Computed values

With MACE-MPA-0 (machine-learned potential), we obtain for WCo5PtAl (space group Amm2) a lowest zone-centre optic mode frequency (negative when imaginary) of 84.10 cm⁻¹. Calculations on CoAu2(CN)8·8H2O (space group P-1, #2) with HSE06 yield a computed band gap of 4.04 eV. With r2SCAN, against HSE06's band edges, we obtain for C_i in ZnHfN2 (space group P3m1, #156) an EC − ED of 1.47 eV, an acceptor level above the VBM of 1.88 eV and a deepest defect level measured from the nearest band edge of 1.47 eV. Calculations on NaLiPdF6 (space group P4_2nm, #102) with r2SCAN yield an atomic volume of 12.2 Å³ per atom. Calculations on In4GaP2Sb3 (space group R3m, #160) ((0001) in-plane biaxial strain of -1%) with r2SCAN yield an a of 4.347 Å, a lattice parameter c of 54.23 Å, a D_calc of 5.367 g/cc, an avg. NN distance rNN of 2.615 Å, a d_min(Sb–first shell) of 2.663 Å and a maximum distance from Sb to its first-shell neighbors of 2.831 Å. With PBEsol, we obtain for Li2NbSbO6 (space group R-3) a lowest zone-centre optic mode frequency (negative when imaginary) of 123.3 cm⁻¹, an orientationally averaged electronic relative permittivity εr,∞ of 5.007, a directionally averaged long-wavelength refractive index of 2.238 and a ne − no of 0.053. With r2SCAN + spin-orbit coupling, we obtain for electron transport in Sr2C3 (space group Fdd2, #43) (remark: The undoped crystal's own electrons and holes change the coefficient by 10 μV/K or more up to 10¹⁸ per cm³ at 900 K, and the second set's often at heavier doping and lower temperature too. Those values hang on the gap, and on giving electrons and holes the same relaxation time. r2SCAN usually makes a gap too narrow. HSE06 gives these bands a gap of 1.70 eV) a thermopower at 600 K for a doping level of 1e+18 cm⁻³ of -718 μV/K, a thermopower at 600 K for a doping level of 1e+19 cm⁻³ of -520 μV/K, a thermopower at 600 K for a doping level of 1e+20 cm⁻³ of -322 μV/K and a thermopower at 600 K for a doping level of 1e+21 cm⁻³ of -130 μV/K. Calculations on MgZn4Co6O16 (space group Cm) with HSE06 yield a maximum absolute site-projected moment within Co spheres of 1.09 Bohr magnetons and a maximum absolute site-projected moment within O spheres of 0.31 Bohr magnetons.